crystal  symmetry  functional  result
MoW  P42/mmc  DFT-HSE06  unit-cell volume 126.9 Å³; number of formula units Z 4
Ge3Sn  R3m  PET-OMAD-S (machine-learned potential)  volume of the unit cell (hexagonal axes) 308.4 Å³; number of atoms in the cell 12
Mn5Si  Cmmm  PET-OMat-S (machine-learned potential)  conventional cell volume 132.0 Å³; number of formula units Z 2; volume per atom 11.00 Å³
ReIrLi2O6  R3  SevenNet-0 (machine-learned potential)  unit cell volume (hexagonal axes, Z = 3) 307.2 Å³